Calculated properties

At the DFT-r2SCAN level, CsCa(N₃)₃·H₂O (P1̄) shows a 5p orbital population per Cs atom (occupied states) of 6.0, a DOS-weighted average of E − E_VBM over occupied Cs 5p states of -6.89 eV, a 2p orbital population per O atom (occupied states) of 5.1, a DOS-weighted average of E − E_VBM over occupied O 2p states of -4.44 eV, a 2p orbital population per N atom (occupied states) of 3.3 and a DOS-weighted average of E − E_VBM over occupied N 2p states of -4.07 eV. According to SOGGA, Sc₃Ir₂Ga₄ (110) (C2/m) (7.8 Å thick film) has a work function of 4.2 eV.